At the r2SCAN+rVV10 level, BiAlS3 (Pm, no. 6) shows a unit cell volume of 236.9 Å³ and a number of formula units Z of 2.
According to DFT (LDA), Sc4Ir2Pt (R-3m) has a unit cell volume (hexagonal axes, 21 atoms) of 374.6 Å³.
At the revPBE+D3 level, KAl3(SO4)2(OH)6 (R-3m) shows a unit cell volume (hexagonal axes) of 734.8 Å³ and a number of formula units Z of 3.
According to DFT-PBEsol, Y6AsPS4 (C2/m, no. 12) has a unit cell volume of 509.1 Å³ and a number of formula units Z of 2.
At the MACE-MPA-0 (machine-learned potential) level, Co6PdNi5 (Immm, no. 71) shows a unit cell volume (24 atoms) of 273.3 Å³.
At the PET-OMat-S (machine-learned potential) level, B2 cobalt monosilicide shows a unit cell volume (2 atoms) of 21.60 Å³.
At the AM05 level, TiTaSiGe (Pmm2, no. 25) shows a unit cell volume of 62.39 Å³ and a number of atoms in the cell of 4.
According to DFT (r2SCAN), CuTi3S6 (P-31m, no. 162) has a unit cell volume of 176.5 Å³ and a number of atoms in the cell of 10.
According to DFT (r2SCAN), Cs2PtHgCd (Immm, no. 71) has a unit cell volume (10 atoms) of 343.2 Å³.
At the DFT (r2SCAN) level, Cs2ZrSeCl4 (P4/mmm, no. 123) shows a unit cell volume (Z = 1) of 292.6 Å³.
At the r2SCAN+rVV10 level, YInSe2 (R-3m, no. 166) shows a unit cell volume (hexagonal axes, 12 atoms) of 336.2 Å³.
According to DFT-PBEsol, V4Si3Ge (R3, no. 146) has a unit cell volume (hexagonal axes) of 316.5 Å³ and a number of atoms in the cell of 24.